Calculated properties

## Sb3AlN3P in #156
PBEsol results
frequency of the lowest Γ-point optical mode (negative values denote imaginary frequencies): -27.50 1/cm

## HfZrO4 in #7, Ga_Hf–Al_Hf, an ordered alloy
r2SCAN results
remark: the host may rearrange around Al_Hf–Ga_Hf(0)
binding energy Eb (positive means attraction) for (Al_Hf-Ga_Hf)^{0} from Al_Hf^{0} + Ga_Hf^{0}: 1.26 eV

## Sr5Pt2Sn in I4/mcm
r2SCAN results
Pt 5d orbital occupancy per atom: 9.5
barycentre of the filled part of the Pt 5d band referenced to the Fermi energy: -2.97 eV
Sn 5s orbital occupancy per atom: 1.8
barycentre of the filled part of the Sn 5s band referenced to the Fermi energy: -7.07 eV
Sn 5p orbital occupancy per atom: 4.2
barycentre of the filled part of the Sn 5p band referenced to the Fermi energy: -1.56 eV

## Zr5Cu4Al in #123
r2SCAN results
ρλ figure of merit along the worst transport axis: 22.8 ×10⁻¹⁶ Ω m²
transport spin polarisation: -21 %

## Sc2Rh4ZnGa in #123
r2SCAN results
first-neighbor distance r(Rh–Ga): 2.67 angstrom
first-neighbor distance r(Sc–Rh): 2.67 angstrom
first-neighbor distance r(Rh–Zn): 2.69 angstrom

## Mg8CoAg2 in #71
r2SCAN results
ħω_p: 3.84 eV
root-mean-square Fermi velocity: 5.52 ×10⁵ m/s
ρλ: 20.6 ×10⁻¹⁶ Ω m²
smallest principal plasma frequency: 3.53 eV
max. plasma freq.: 4.11 eV
ρλ along the most favorable axis: 18.1 ×10⁻¹⁶ Ω m²

## Tb3Si2S8I in C2/c
r2SCAN results
averaged Tb self-IFC: 97 N/m
averaged Si self-IFC: 328 N/m
averaged S self-IFC: 152 N/m
averaged I self-IFC: 55 N/m

## ScRhIn2 in #63
r2SCAN results
principal component of the electric field gradient at the indium site: -11.0 ×10²¹ V/m²
electric field gradient asymmetry η at the indium nucleus: 0.09
In quadrupolar coupling magnitude: 205 MHz
highest In NQR frequency: 34.2 MHz

## CaMgIn4O8 in #6
r2SCAN results
electron effective mass: 0.29 m₀

## Ca2Cd2AsS2Cl in #44
PET-MAD-S 1.6 (machine-learned potential) results
ΔHf: -1.45 eV atom⁻¹

## CsKH4 in #1
r2SCAN results
electron effective mass: 0.84 m₀

## Sb4O4(SO4)(OH)2 in Pca21, O vacancy, site 4a at 0.12 0.49 0.59, in equilibrium with the phases into which the crystal would decompose
r²SCAN with HSE06 band edges results
remark: further charges may be stable
formation energy at the VBM for charge state +2: -2.09 eV
formation energy at the VBM for charge state +1: 0.24 eV
formation energy at the VBM for charge state 0: 2.23 eV
formation energy at the VBM for charge state -1: 5.44 eV
formation energy at the VBM for charge state -2: 8.32 eV

## YMg9Pd2 in #141
r2SCAN results
spectral width of the indefinite-permittivity range: 0.00 eV
mean ε2 over 800–2500 nm (interband only, no Drude term): 43

## I-42d SiO2 (100)/P-4m2 AlInP2 (100) [zincblende (110)] interface
r²SCAN+rVV10 results
smallest cross-interface atomic separation: 1.73 angstrom

## Ag3VSe3S in R3m, interstitial Se
r²SCAN+rVV10 with HSE06 band edges results
acceptor level (0/-) above Ev: 0.73 eV

## K2HgSnTe4 in #121
HSE06 results
calculated smallest valence-to-conduction band separation at the same k-point: 1.36 eV

## Li2Pb3ZrSe6 in #12
r²SCAN+rVV10 results
principal component of the electric field gradient at the lithium site: -0.022 ×10²¹ V/m²
electric field gradient asymmetry η at the lithium nucleus: 0.42
Li quadrupolar coupling magnitude: 0.021 MHz
highest Li NQR frequency: 0.011 MHz
principal component of the electric field gradient at the zirconium site: 2.64 ×10²¹ V/m²
electric field gradient asymmetry η at the zirconium nucleus: 0.35

## IrZnSn in #129, 119Sn Mössbauer resonance
r2SCAN results
Sn IS vs. CaSnO3 or SnO2: 1.86 mm/s
quadrupole splitting ΔEQ of Sn: 1.40 mm/s
principal component of the electric field gradient at the tin site: -16.9 ×10²¹ V/m²
electric field gradient asymmetry η at the tin nucleus: 0.00

## BiAlMoO6 in Pna21
r²SCAN+U results
V/N: 11.6 Å^3/atom

## Pm-3m LaAlO3 (110) grown on Pbcn Rh2O3 (010)
r²SCAN+rVV10 with HSE06 band edges results
ΔEv (LaAlO3 relative to Rh2O3): -1.61 eV
ΔEc (LaAlO3 relative to Rh2O3): 0.70 eV

## Ca8Pd2Sn in C2/m
r2SCAN results
spectral width of the indefinite-permittivity range: 0.00 eV
mean ε2 over 800–2500 nm (interband only, no Drude term): 32

## Ba7Nb4MoO20 in P3m1
r²SCAN+SOC results
r2SCAN band gap with spin-orbit coupling: 2.96 eV

## a-ZrO2/Ti3Y interface
r2SCAN results
remark: a learned potential made the glass
work function of the separated electrode: 3.217 eV
work of separation with slabs frozen at the interface geometry: 4.540 J m-2

## Y8Sn3BiTe4 in R-3m
r²SCAN+rVV10 results
bulk modulus B: 60 GPa